Within r²SCAN, TiSiP2N6 (C2/c, monoclinic) is found to have a cell volume V of 359.2 Å³, a number of atoms in the cell of 40 and a volume per atom of 8.980 Å³.